1. film of La on CdS(000-1): r²SCAN with HSE06 band edges (remark: this method failed a lab check: a barrier's change between two contacts on one III–V crystal; this method failed a lab check: a barrier's change between two nitrides or other such compounds on Si or Ge) electron barrier -0.42 eV, hole barrier 2.58 eV
2. film of Rh(001) on Li₂CO₃(001) (zabuyelite type): r²SCAN+rVV10 with HSE06 band edges electron barrier 4.17 eV
3. IrSi on CdSe(000-1): r²SCAN with HSE06 band edges (remark: this method failed a lab check: a barrier's change between two contacts on one III–V crystal; this method failed a lab check: a barrier's change between two nitrides or other such compounds on Si or Ge) electron barrier 0.30 eV, hole barrier 1.12 eV
4. film of K(110) on SrF₂(110) (fluorite type): r²SCAN+rVV10 with HSE06 band edges electron barrier 1.64 eV
5. P6/mmm LaGa2(10-11) on F-43m BN(110): r²SCAN+rVV10 with HSE06 band edges (remark: this method failed a lab check: a barrier's change between two metals on one substrate) electron barrier 2.29 eV, hole barrier 3.50 eV
6. hexagonal Co(0001) on top of rhombohedral InF₃(0001): r²SCAN+rVV10 with HSE06 band edges (remark: this method failed a lab check: a barrier's change between two metals on one substrate) electron barrier 0.955 eV, hole barrier 5.48 eV
7. film of Sb(0001) on PbWO₄(101) (scheelite type): r²SCAN+rVV10 with HSE06 band edges electron barrier 2.37 eV
8. Pmn21 WTe2(001) on P-4m2 InGaSb2(100) [zincblende (110)]: r²SCAN+rVV10 with HSE06 band edges (remark: this method failed a lab check: a barrier's change between two metals on one substrate) electron barrier 0.16 eV, hole barrier -0.05 eV
9. Co2Si-type Ni₂Ge(101) on top of tetragonal MnF₂(110): r²SCAN+rVV10 with HSE06 band edges (remark: this method failed a lab check: a barrier's change between two metals on one substrate) electron barrier 2.27 eV, hole barrier 2.55 eV
10. hexagonal Ti₂InN(0001) on top of tetragonal TeO₂(100): r²SCAN+rVV10 with HSE06 band edges (remark: this method failed a lab check: a barrier's change between two metals on one substrate) electron barrier 1.71 eV, hole barrier 2.41 eV
11. TaN(11-20) [P-6m2] on top of monoclinic AlGa₃N₄(010) [wurtzite (11-20)]: r²SCAN+rVV10 with HSE06 band edges (remark: this method failed a lab check: a barrier's change between two metals on one substrate) electron barrier 1.60 eV, hole barrier 2.14 eV
12. tetragonal ZrAl₃(001) on top of cubic Co₃O₄(100): r²SCAN+rVV10 with HSE06 band edges (remark: this method failed a lab check: a barrier's change between two metals on one substrate) electron barrier 1.32 eV, hole barrier 1.88 eV
13. Fm-3m Ag(100) on P213 OsSi(100): r²SCAN+rVV10 with HSE06 band edges (remark: this method failed a lab check: a barrier's change between two metals on one substrate) electron barrier 0.71 eV, hole barrier 0.08 eV
14. cubic TaIr₃(100) on top of chalcopyrite CuAlTe₂(001): r²SCAN+rVV10 with HSE06 band edges (remark: this method failed a lab check: a barrier's change between two metals on one substrate) electron barrier 1.75 eV, hole barrier 0.360 eV
15. film of RuAl on SiGe(110): r²SCAN with HSE06 band edges (remark: this method failed its lab check) electron barrier 0.86 eV, hole barrier 0.18 eV
16. film of Cr₃Si on CdSe(0001): r²SCAN with HSE06 band edges (remark: this method failed a lab check: a barrier's change between two contacts on one III–V crystal; this method failed a lab check: a barrier's change between two nitrides or other such compounds on Si or Ge) electron barrier -0.48 eV, hole barrier 1.89 eV
17. monoclinic TaTe₂(20-1) on top of tetragonal TeO₂(100): r²SCAN+rVV10 with HSE06 band edges (remark: this method failed a lab check: a barrier's change between two metals on one substrate) electron barrier 2.57 eV, hole barrier 1.56 eV
18. hexagonal AuSn(0001) on top of monoclinic Sb₂AsS₂(20-1): r²SCAN+rVV10 with HSE06 band edges (remark: this method failed a lab check: a barrier's change between two metals on one substrate) electron barrier 0.368 eV, hole barrier 0.238 eV
19. Fddd TiSi2(111) on P42/mnm SnO2(110): r²SCAN+rVV10 with HSE06 band edges (remark: this method failed a lab check: a barrier's change between two metals on one substrate) electron barrier -0.253 eV, hole barrier 3.11 eV
20. orthorhombic PtGe(001) on top of trigonal Si₃N₄(10-10): r²SCAN+rVV10 with HSE06 band edges (remark: this method failed a lab check: a barrier's change between two metals on one substrate) electron barrier 4.15 eV, hole barrier 1.99 eV
21. orthorhombic ScGe(010) on top of monoclinic VS₄(11-1): r²SCAN+rVV10 with HSE06 band edges (remark: this method failed a lab check: a barrier's change between two metals on one substrate) electron barrier 0.68 eV, hole barrier 0.88 eV
22. 3C-Ag(110) on top of cubic BaZrO₃(100), coincidence cell 2: r²SCAN+rVV10 with HSE06 band edges (remark: this method failed a lab check: a barrier's change between two metals on one substrate) electron barrier 1.24 eV, hole barrier 3.44 eV
23. monolayer ZrS2 on graphite: r²SCAN+rVV10 with HSE06 band edges (remark: this method failed a lab check: a barrier's change between two contacts, against spectra) electron barrier 0.253 eV, hole barrier 1.73 eV
24. ML antimonene in contact with Ir(110): r²SCAN+rVV10 with HSE06 band edges (remark: the sheet didn't stay whole; this method failed a lab check: a barrier's change between two contacts, against spectra) electron barrier 0.892 eV, hole barrier 0.578 eV
25. film of TaSi₂ on Si(100), with As segregation: r²SCAN with HSE06 band edges (remark: this method failed its lab check) electron barrier 0.54 eV, hole barrier 0.58 eV
26. face-centered cubic Al(111) on top of cubic Rb₂S(111): r²SCAN+rVV10 with HSE06 band edges (remark: this method failed a lab check: a barrier's change between two metals on one substrate) electron barrier -0.0534 eV, hole barrier 3.01 eV
27. tetragonal YSi₂(101) on top of tetragonal BiOF(001): r²SCAN+rVV10 with HSE06 band edges (remark: this method failed a lab check: a barrier's change between two metals on one substrate) electron barrier 0.525 eV, hole barrier 3.68 eV
28. bcc Cr(110) on top of orthorhombic LaYO₃(100): r²SCAN+rVV10 with HSE06 band edges (remark: this method failed a lab check: a barrier's change between two metals on one substrate) electron barrier 1.86 eV, hole barrier 4.49 eV
29. Si→As substitution at the NiSi₂(001)/Si(001) junction interface, 1.69 × 10¹⁴ atoms per square centimeter: hybrid DFT (HSE06) (remark: the Fermi level reaches a band edge; an idealized interface; the same calculation in r2SCAN failed its lab check) electron barrier -0.04 eV, hole barrier 1.19 eV
30. film of Zr₅Si₃ on Si(100), with Sb segregation: r²SCAN with HSE06 band edges (remark: this method failed its lab check) electron barrier 0.27 eV, hole barrier 0.85 eV
31. face-centered cubic Pd(100) on top of tetragonal BaWO₄(001): r²SCAN+rVV10 with HSE06 band edges (remark: this method failed a lab check: a barrier's change between two metals on one substrate) electron barrier 2.31 eV, hole barrier 3.91 eV
32. cubic ScPd₃(110) on top of trigonal SrMg₂As₂(0001): r²SCAN+rVV10 with HSE06 band edges (remark: this method failed a lab check: a barrier's change between two metals on one substrate) electron barrier 1.12 eV, hole barrier 0.741 eV